DFT results

DFT (PBEsol) gives Ga₂AsSb in Pmm2 a unit cell volume of 306.4 Å³, a number of formula units Z of 3 and a volume per atom of 25.54 Å³. DFT (r2SCAN) predicts that ZnHgO₂ in R3̄m has a volume of the conventional unit cell (hexagonal axes) of 161.4 Å³ and a number of atoms in the cell of 12. PET-OMat-S+D3(BJ) (machine-learned potential) predicts that Al₂CuSe₃I in Cm has a unit-cell volume of 344.0 Å³ and a number of atoms in the cell of 14. DFT (PBEsol) predicts that chalcopyrite ZnGeAs₂ has a unit-cell volume (Z = 4) of 357.6 Å³. DFT (PBEsol) predicts that HfAuAl in P-6m2 has a unit cell volume (3 atoms) of 52.97 Å³ and a volume per atom of 17.66 Å³. PET-OMAD-S (machine-learned potential) gives Al₃Au₂PtTiZrHf in Pm a cell volume of 155.5 Å³, a number of formula units Z of 1 and a volume per atom of 17.28 Å³. Stillinger-Weber (force field) gives Cd3Hg4STe6 in Cm a cell volume of 907.3 Å³ and a number of atoms in the cell of 28. DFT (r2SCAN) predicts that Cu₃Er₂CsSe₅ in Cmcm has a unit cell volume of 1029 Å³ and a number of atoms in the cell of 44. r2SCAN+rVV10 predicts that PbCuBr3 in Cmcm has a conventional cell volume of 541.2 Å³ and a number of formula units Z of 4. r2SCAN+U gives CrMnNaF₆ in P4̄2₁m a unit cell volume of 227.0 Å³ and a number of atoms in the cell of 18. DFT (r2SCAN) gives W₃Al₂Li₂TeO₁₆ in P1 a volume of the unit cell of 248.4 Å³, a number of formula units Z of 1 and a volume per atom of 10.35 Å³. DFT (PBEsol) gives 4H-Au in P63/mmc a cell volume of 67.97 Å³ and a number of atoms in the cell of 4.